Crystal; Symmetry; Theory; Electronic mean free path ℓ at T = 300 K calculated with r²SCAN [nm]
HfCu; P4/nmm, #129; phonons alone in r²SCAN, at 300 K; 6.9
YNiH3; Pm-3m; phonons alone in r²SCAN, at 300 K; 7.8
Ni2BeSi2; P-3m1, #164; phonons alone in r²SCAN, at 300 K; 20.9
BaZnIn3; I4mm, #107; phonons alone in r²SCAN, at 300 K; 9.4
Li3Pt3H4; Pmmm, #47; phonons alone in r²SCAN, at 300 K; 31.6
La2PBr2; P-3m1, #164; phonons alone in r²SCAN, at 300 K; 6.9
CaNbB4; P6/mmm, #191; phonons alone in r²SCAN, at 300 K; 7.4
WRh3; P63/mmc, #194; phonons alone in r²SCAN, at 300 K; 6.6